Hf6Ge2N in P-31m
functional: DFT (PBEsol)
volume of the conventional unit cell: 172.2 Å³
number of atoms in the cell: 9
volume per atom: 19.13 Å³